When Be4HgP4Zn in No. 115 is calculated with r2SCAN meta-GGA, the unit cell volume is 159.1 Å³ and the number of formula units Z is 1.

When AuIn4Ni7 in No. 187 is calculated with MACE-MPA-0 (machine-learned potential), the cell volume V is 179.5 Å³, the number of atoms in the cell is 12 and the volume per atom is 14.96 Å³.

We ran HSE06 hybrid DFT on Cd5Se3Te2 in No. 160 and found that its cell volume V (hexagonal axes) is 943.4 Å³, its number of formula units Z is 3 and its volume per atom is 31.45 Å³.

When GaMgN4PZn in No. 7 is calculated with PET-OMAD-S+D3(BJ) (machine-learned potential), the unit cell volume (16 atoms) is 169.4 Å³.

We ran r2SCAN meta-GGA on N3Sc4Tl2 in No. 164 and found that its unit-cell volume (Z = 1) is 139.7 Å³.

We ran BEEF-vdW on As2Mg2Sr in No. 164 and found that its unit cell volume (5 atoms) is 128.7 Å³.

We ran SevenNet-l3i5 (machine-learned potential) on PbZnS2 in Pmn21 and found that its conventional cell volume is 204.9 Å³ and its number of atoms in the cell is 8.

When seifertite (silica) is calculated with vdW-DF, the cell volume V (Z = 4) is 97.12 Å³.

When NiSbY in No. 216 is calculated with DFT (PBE), the volume of the unit cell is 258.0 Å³, the number of atoms in the cell is 12 and the volume per atom is 21.50 Å³.

When nickeline (nickel arsenide) in No. 194 is calculated with DFT-LDA, the unit cell volume is 54.02 Å³ and the number of atoms in the cell is 4.

We ran DFT (PBEsol) on Ge5Se3S3 in Cm and found that its unit cell volume is 451.7 Å³ and its number of formula units Z is 2.

When orthorhombic TlTcO4 in Pnma is calculated with r2SCAN meta-GGA, the cell volume is 417.8 Å³, the number of atoms in the cell is 24 and the volume per atom is 17.41 Å³.

We ran r²SCAN+rVV10 on antifluorite Li2Te in Fm-3m and found that its unit cell volume is 272.4 Å³, its number of atoms in the cell is 12 and its volume per atom is 22.70 Å³.

When Al2CuNi3 in No. 123 is calculated with r2SCAN meta-GGA, the conventional cell volume is 68.54 Å³ and the number of formula units Z is 1.

We ran DFT (PBEsol) on AlIn5N3Sb3 in No. 156 and found that its unit cell volume is 261.6 Å³, its number of atoms in the cell is 12 and its volume per atom is 21.80 Å³.

We ran DFT (PBE) on AlInO6Y2 in No. 146 and found that its cell volume V (hexagonal axes, 30 atoms) is 378.4 Å³ and its volume per atom is 12.61 Å³.

We ran DFT (PBE) on N2TiZr in No. 123 and found that its unit cell volume is 132.2 Å³ and its number of atoms in the cell is 12.

We ran r2SCAN meta-GGA on LaAg2Si2 in I4/mmm and found that its cell volume is 197.8 Å³ and its number of atoms in the cell is 10.

When tetragonal CsAuI3 perovskite in I4/mmm is calculated with r²SCAN+D3, the cell volume is 823.2 Å³ and the number of formula units Z is 4.

We ran r2SCAN meta-GGA on Ga2O6Sr3 in No. 139 and found that its conventional cell volume is 299.1 Å³ and its number of atoms in the cell is 22.

When MgZn3O4 in Cmmm is calculated with PET-MAD-S 1.6 (machine-learned potential), the volume of the unit cell is 153.8 Å³ and the number of atoms in the cell is 16.

When bixbyite scandium oxide is calculated with BEEF-vdW, the cell volume is 977.6 Å³, the number of formula units Z is 16 and the volume per atom is 12.22 Å³.

When CuAu-I-type AsGa2Sb is calculated with DFT-LDA, the conventional cell volume is 99.85 Å³ and the number of atoms in the cell is 4.

We ran r²SCAN+rVV10 on Cu6NiZn12 in No. 148 and found that its unit-cell volume (hexagonal axes) is 733.0 Å³ and its number of formula units Z is 3.